cubic BaSnO$_{3}$ was studied in r2SCAN+D3(BJ), where its unit cell volume (Z = 1) equals 69.89 Å³. C$_{8}$H$_{8}$Cl$_{2}$O$_{4}$S (P-1) was studied in r2SCAN+rVV10, where its unit cell volume equals 501.4 Å³ and its number of formula units Z equals 2. Within SG4, BiSbGe$_{2}$O$_{7}$ (C2) is found to have a unit cell volume (Z = 2) of 313.9 Å³ and a volume per atom of 14.27 Å³. Ba$_{3}$Al$_{2}$Si$_{2}$ (Immm) was studied in r2SCAN, where its unit cell volume equals 442.0 Å³ and its number of atoms in the cell equals 14.